Calculated properties

1. LaNi$_{4}$Si in Cmmm, neutral Si vacancy, relative to the pure elements, supercell of 36 atoms: DFT (PBEsol) E$_{f}$ 3.3 eV
2. Fe$_{2}$CoPt$_{3}$ in P2/m: r2SCAN meta-GGA electronic DOS in a window of about ±0.2 eV centered on the Fermi energy 0.605 states/eV per atom, spin polarization near E$_{F}$ -57.30 %, maximum site-projected spin moment 3.336 Bohr magnetons
3. NaHg$_{2}$OsO$_{4}$ in I$\bar{4}$m2: r2SCAN+rVV10 shifted to the HSE06 gap index of refraction at 589 nm for light polarized perpendicular to the c-axis 2.08, n$_{c}$(589 nm) 2.31
4. Sr$_{3}$Mg$_{2}$In$_{3}$ in Immm: r2SCAN meta-GGA imaginary part of the dielectric constant due to interband transitions at 3 eV 9.0, imaginary part of the dielectric constant due to interband transitions at 5 eV 3.2
5. ZrMnGe in P4/nmm: r2SCAN meta-GGA shortest Mn–Ge distance 2.62 Å, shortest Zr–Ge distance 2.81 Å
6. Sn$_{4}$P$_{3}$ in R$\bar{3}$m: isotropic Eliashberg theory in PBEsol isotropic Eliashberg T$_{c}$ 0.3 K
7. ZrNbN in P4/nmm: r2SCAN meta-GGA (remark: metallic, and in good metals electrons carry most of the heat) electronic thermal conductivity from the Wiedemann–Franz law at 300 K 30 W/m-K, ratio of bulk modulus to shear modulus 1.98, P-wave velocity V$_{P}$ 6.78 km/s, transverse sound velocity 3.73 km/s, average elastic wave velocity v$_{m}$ 4.15 km/s, Debye temperature θ$_{D}$ 508 K, amorphous limit of the lattice thermal conductivity 1.3 W/m-K
8. LiCeZrS4 in Imma: r2SCAN meta-GGA Ce 5d orbital occupancy per atom 1.7, Ce 4f orbital occupancy per atom 1.1, Zr 4d orbital occupancy per atom 2.5, S 3p orbital occupancy per atom 4.7, DOS-weighted average of E − E$_{F}$ over occupied S 3p states -3.46 eV
9. Zr$_{3}$O in R$\bar{3}$c, (10$\bar{1}$0) surface plane, film thickness 8.1 Å: r2SCAN meta-GGA WF 3.1 eV
10. RaLa2ZnS5 in I4/mcm: r2SCAN+rVV10 band center ε_3p − E$_{VBM}$ of occupied S states -1.95 eV
11. Hf2V3N5 in P-6m2, on the lattice of Nb2V3N5: mTASK electronic DOS in a window of about ±0.2 eV centered on the Fermi energy 0.331 states/eV per atom
12. Al2WO6 in P-31m, at 7.5 GPa: r2SCAN meta-GGA lowest zone-centre optic mode frequency (negative when imaginary) 274.5 cm^-1, directionally averaged lattice thermal conductivity κ$_{L}$ at 300 K 31.33 W/m-K, κ$_{lat}$ ⊥ c at 300 K 29.60 W/m-K, κ$_{L}$,c(300 K) 34.80 W/m-K, isotopically pure lattice thermal conductivity κ$_{pure}$ at 300 K, averaged over x, y and z 31.76 W/m-K
13. C11H9Cl2N3O5 in P-1: r2SCAN+rVV10 density of states effective mass for electrons 13 mₑ, effective density of states in the conduction band at 300 K 1.2e+21 cm⁻³, gap to the next-higher conduction band 0.07 eV, hole density-of-states effective mass 17 mₑ, effective valence band density of states (300 K) 1.7e+21 cm⁻³, valence-band separation E$_{v1}$ − E$_{v2}$ 0.04 eV
14. PdPt$_{2}$Zn$_{4}$ in I4/mmm: r2SCAN meta-GGA total DOS at the Fermi energy calculated with SOC 0.23 per eV per atom
15. PaNpO6 in I4/mmm: r2SCAN shifted to the HSE06 gap + spin-orbit coupling long-wavelength refractive index 2.06, optical permittivity ε$_{opt}$ 4.23, real refractive index (589 nm) 2.15, birefringence Δn at long wavelengths 0.042, birefringence at 589 nm 0.053, E$_{onset}$ (direct absorption, α = 1/μm) 2.84 eV
16. AlBP$_{2}$ in P$\bar{4}$m2: DFT (PBEsol) lowest zone-centre optic mode frequency (negative when imaginary) 179.6 cm^-1, directionally averaged lattice thermal conductivity κ$_{L}$ at 300 K 89.52 W/m-K, κ$_{lat}$ ⊥ c at 300 K 96.60 W/m-K, κ$_{L}$,c(300 K) 75.35 W/m-K, isotopically pure lattice thermal conductivity κ$_{pure}$ at 300 K, averaged over x, y and z 90.80 W/m-K
17. Mg$_{14}$ZrGa in Amm2: r2SCAN meta-GGA imaginary part of the dielectric constant due to interband transitions at 3 eV 7.3, imaginary part of the dielectric constant due to interband transitions at 5 eV 1.4
18. wolframite-type MgWO$_{4}$: r2SCAN+rVV10 formation energy per atom -2.7 eV per atom; vs expt.: formation enthalpy -345.2 kcal/mol, or -2.495 eV/atom (298 K)
19. AuInZrTe$_{3}$ in P2$_{1}$/m: r2SCAN+rVV10 B$_{0}$ 35 GPa
20. zinc-blende ZnS in F-43m, interstitial H: r2SCAN with HSE06 band edges zero-phonon transition energy for hole capture by the q = -1 defect 1.74 eV, reorganisation energy λ for hole capture by a centre of charge -1 0.75 eV, average vibrational quantum for hole capture by a center of charge -1 20 meV, lower limit of the Huang-Rhys parameter for hole capture at q = -1 38.0, ΔE$_{b}$ (classical, nonradiative hole capture, q = -1) 0.32 eV, luminescence band maximum for radiative capture of a hole by the defect with charge -1 0.99 eV
21. Si, complex formed by a native Si interstitial and As on a lattice site: HSE06 hybrid DFT complex binding energy (positive means attraction) for E$_{F}$ at the VBM -0.74 eV
22. Sr$_{4}$Ca$_{3}$Au$_{2}$ in C2/m: r2SCAN meta-GGA (remark: metallic, and in good metals electrons carry most of the heat) ratio of bulk modulus to shear modulus 2.27, P-wave velocity V$_{P}$ 2.84 km/s, transverse sound velocity 1.50 km/s, average elastic wave velocity v$_{m}$ 1.67 km/s, Debye temperature θ$_{D}$ 146 K, amorphous limit of the lattice thermal conductivity 0.28 W/m-K
23. Sr$_{2}$Ga$_{2}$O$_{5}$ in Pbca: HSE06 hybrid DFT calculated band gap 4.8 eV
24. Cu4PbP10 in R3m: r2SCAN meta-GGA ratio of bulk modulus to shear modulus 1.44, P-wave velocity V$_{P}$ 5.74 km/s, transverse sound velocity 3.44 km/s, average elastic wave velocity v$_{m}$ 3.81 km/s, Debye temperature θ$_{D}$ 428 K, amorphous limit of the lattice thermal conductivity 1.0 W/m-K
25. AgGa$_{2}$AsSe$_{2}$ in I$\bar{4}$m2, N substitutional on Se: r2SCAN+rVV10 with HSE06 band edges (0/1-) charge transition level above the VBM 0.31 eV, (0/1-) charge transition level below the CBM 0.61 eV
26. Ti$_{2}$Ru$_{3}$Ga in P4/mmm: r2SCAN meta-GGA Ti 3d PDOS at E$_{F}$ (states/eV/Ti atom) 0.40, Ru 4d PDOS at E$_{F}$ (states/eV/Ru atom) 0.30, Ga 4s PDOS at E$_{F}$ (states/eV/Ga atom) 0.020, Ga 4p PDOS at E$_{F}$ (states/eV/Ga atom) 0.24
27. InP/In0.6875Al0.3125P on InP(001): HSE06 + spin-orbit coupling ΔE$_{c}$ (second layer relative to the first layer) 0.416 eV, ΔE$_{v}$ (first layer relative to the second layer) 0.034 eV, calculated band gap of the first layer 1.384 eV, calculated band gap of the second layer 1.835 eV
28. monoclinic WO$_{2}$: MS2 net magnetization 0.0 μ_B/atom
29. SrIn$_{2}$GeSi in P3m1: r2SCAN meta-GGA R at λ = 450 nm 59 %, R at λ = 550 nm 50 %, R at λ = 633 nm 49 %, R at λ = 650 nm 50 %
30. Cs2KLaBr6 in P21/c: r2SCAN+rVV10 energy above the convex hull 27 meV atom⁻¹, E$_{coh}$ 3.70 eV per atom, ρ$_{calc}$ 3.76 g/cm³
31. CsCd$_{2}$Cl$_{5}$ in Cmcm: r2SCAN+rVV10 valence-band separation E$_{v1}$ − E$_{v2}$ 0.15 eV
32. CuNiAlF$_{6}$ in P$\bar{3}$1c: r2SCAN+U F 2p orbital occupancy per atom 5.7, band center ε_2p − E$_{VBM}$ of occupied F states -7.44 eV